DFT results

monoclinic ZnCu2GeTe4 (space group C2) was studied in r2SCAN meta-GGA, where its unit-cell volume equals 435.1 Å³, its number of atoms in the cell equals 16 and its volume per atom equals 27.19 Å³.